Calculated properties

SiO2(amorphous)/HfO2(largely crystalline) with a layer of 75% Li–25% Ta mixed oxide by r2SCAN with HSE06's opening (remark: a learned potential made the glass) → calculated VBM-to-CBM gap of the slab 4.893 eV